Calculated properties

crystal; space group; method; remark; result; observed
Mg2CdSe3; Cc; r2SCAN+rVV10; -; "energy above the convex hull 17 meV atom⁻¹; E_coh 3.39 eV per atom; density ρ 4.11 g cm⁻³"; -
TiP2S6; R3; r2SCAN+rVV10; -; "energy above the convex hull 0.0 meV atom⁻¹; E_coh 4.07 eV per atom; density ρ 2.53 g cm⁻³"; -
CsEr2Cu3S5; Cmcm; r²SCAN; 4f levels left out; "energy above the convex hull 0.0 meV atom⁻¹; density ρ 5.95 g cm⁻³"; -
SnReF6; Fm-3m; r²SCAN; -; "energy above the convex hull 68 meV atom⁻¹; E_coh 4.31 eV per atom; density ρ 4.26 g cm⁻³; E_form (SOC) -2.289 eV per atom"; -
TbCu3Fe4O12; Im-3; r2SCAN+U; 4f levels left out; "energy above the convex hull 19 meV atom⁻¹; density ρ 6.35 g cm⁻³; total magnetic moment μ_tot excluding 4f electrons 0.00 μB per formula unit"; -
BaMn3(P2O7)2; P2_1/c; r2SCAN+U; -; "energy above the convex hull 0.0 meV atom⁻¹; density ρ 3.85 g cm⁻³"; -
EuReH9; P6_3/mmc; r²SCAN; -; "energy above the convex hull 0.0 meV atom⁻¹; E_coh 3.10 eV per atom; density ρ 6.00 g cm⁻³; E_form (SOC) -0.294 eV per atom"; -
Fr4TeSe; P4/mmm; r2SCAN+rVV10; -; "energy above the convex hull 28 meV atom⁻¹; density ρ 5.45 g cm⁻³; E_form (SOC) -1.185 eV per atom"; -
Na3Ca3ReO8; R-3m; r²SCAN; -; "energy above the convex hull 47 meV atom⁻¹; E_coh 5.07 eV per atom; density ρ 3.98 g cm⁻³; E_form (SOC) -2.413 eV per atom"; -
Bi6ZnO7(PO4)2; C2; r²SCAN; -; "energy above the convex hull 0.0 meV atom⁻¹; E_coh 4.43 eV per atom; density ρ 7.82 g cm⁻³; E_form (SOC) -1.625 eV per atom"; -
Na5H29I2O24; P-1; r2SCAN+rVV10; -; "energy above the convex hull 26 meV atom⁻¹; E_coh 3.49 eV per atom; density ρ 2.30 g cm⁻³; E_form (SOC) -1.078 eV per atom"; -
NiCo3O8; Cmc2_1; r2SCAN+U; -; "energy above the convex hull 199 meV atom⁻¹; density ρ 5.36 g cm⁻³"; -
LiInSi2O6 pyroxene; -; r²SCAN; -; "energy above the convex hull 0.0 meV atom⁻¹; E_coh 5.69 eV per atom; density ρ 4.03 g cm⁻³"; -
SrSn4Te5; Immm; r2SCAN+rVV10; -; "energy above the convex hull 28 meV atom⁻¹; E_coh 3.44 eV per atom; density ρ 6.05 g cm⁻³; E_form (SOC) -0.594 eV per atom"; -
Cs2Zn(SO4)2·6H2O Tutton's salt; -; r²SCAN; -; "energy above the convex hull 0.0 meV atom⁻¹; E_coh 3.86 eV per atom; density ρ 2.90 g cm⁻³"; density = 2.8753 g/cm³ (293 K)
LiAgPuS3; P2_1/m; r²SCAN; -; "energy above the convex hull 21 meV atom⁻¹; E_coh 4.07 eV per atom; density ρ 5.95 g cm⁻³; E_form (SOC) -1.306 eV per atom"; -
Cs4Rb3AgF8; C2/m; r²SCAN; -; "energy above the convex hull 48 meV atom⁻¹; E_coh 3.54 eV per atom; density ρ 4.62 g cm⁻³"; -
KNbSi2O7; P4bm; r²SCAN; -; "energy above the convex hull 0.0 meV atom⁻¹; E_coh 6.26 eV per atom; density ρ 3.19 g cm⁻³"; -
Li4CuWO6; C2; r²SCAN; -; "energy above the convex hull 68 meV atom⁻¹; E_coh 4.99 eV per atom; density ρ 5.70 g cm⁻³; E_form (SOC) -2.051 eV per atom"; -
CuMnBr6; C2/m; r2SCAN+U+rVV10; -; "energy above the convex hull 133 meV atom⁻¹; density ρ 4.55 g cm⁻³"; -
NdHoGeCl2; P3m1; r2SCAN+rVV10; 4f levels left out; "energy above the convex hull 16 meV atom⁻¹; density ρ 5.57 g cm⁻³"; -
FePtGaO6; P-31c; r2SCAN+U; -; "energy above the convex hull 143 meV atom⁻¹; density ρ 7.39 g cm⁻³; E_form (SOC) -1.190 eV per atom"; -
Na3Y2NpSe6; C2/m; r2SCAN+rVV10; -; "energy above the convex hull 3 meV atom⁻¹; E_coh 4.67 eV per atom; density ρ 5.17 g cm⁻³; E_form (SOC) -1.887 eV per atom"; -
Bi2FeGaO6; P1; r2SCAN+U; -; "energy above the convex hull 20 meV atom⁻¹; density ρ 7.95 g cm⁻³; E_form (SOC) -1.551 eV per atom"; -